DFT results

CdF₂Se₂Sr₂ in P4̄m2
functional: PET-MAD-S 1.6 (machine-learned potential)
lowest optical phonon at the zone centre (negative if imaginary): 60.78 cm⁻¹

Al₄S₃Se₃ in Cm
functional: r2SCAN+D3(BJ)
lowest optical phonon at the zone centre (negative if imaginary): 55.42 cm⁻¹

Sc2In2BN5 in R3m
functional: PET-OMat-S (machine-learned potential)
lowest optical phonon at the zone centre (negative if imaginary): -570.2 cm⁻¹

CuHfPdPt in I4̄m2
functional: BEEF-vdW
lowest optical phonon at the zone centre (negative if imaginary): 114.6 cm⁻¹

SSeSn₂ in C2/m
functional: r²SCAN
lowest optical phonon at the zone centre (negative if imaginary): -73.14 cm⁻¹

fluorite-type PtAl2 in Fm-3m, +1.12% shear strain between [001] and [110]
functional: HSE06
lowest optical phonon at the zone centre (negative if imaginary): 232.8 cm⁻¹

PtY₂Zn in P4/mmm
functional: r²SCAN
lowest optical phonon at the zone centre (negative if imaginary): 85.84 cm⁻¹

Cd2HgZnTe4 in P3m1
functional: Stillinger-Weber (force field)
lowest optical phonon at the zone centre (negative if imaginary): 31.00 cm⁻¹